Calculated properties

formula	symmetry	case	theory	remark	result
Ca1 O10 V4	Pmm2, No. 25	-	hybrid DFT (HSE06)	without scattering by spins	HSE06 lattice thermal conductivity in the a direction at 300 K from the phonon BTE 6.45 W m-1 K-1; lattice thermal conductivity along the b axis at 300 K from the Boltzmann transport equation with HSE06 3.81 W m-1 K-1; lattice thermal cond. κ_latt ∥ c (T = 300 K, HSE06, Boltzmann eq.) 1.47 W m-1 K-1; orientation-averaged phonon thermal conductivity at 300 K excluding phonon-isotope scattering (BTE with the HSE06 hybrid functional) 3.92 W m-1 K-1; lattice thermal conductivity along the most conductive direction at 300 K from the Boltzmann transport equation with HSE06 6.45 W m-1 K-1
Fe4 O5(130) surface	Cmcm, No. 63	terminated by half a plane of FeO over FeO, O, Fe, O, FeO and FeO, from the bulk band edges	r2SCAN+U	-	surface IP 4.4 eV
Ag1 Ca4 Cd3	R-3m, No. 166	-	DFT (r2SCAN)	-	dip position in the reflection spectrum 610 nm; minimum reflectance of the dip 38 %
Ge4 La2 Mn1 Rh3	P-4m2, No. 115	neutral Rh vacancy (VRh), site 1c at 0.5 0.5 0.5, Rh-rich	DFT (r2SCAN)	-	formation energy before geometry optimization 2.20 eV; ΔM_net 0.0 μ_B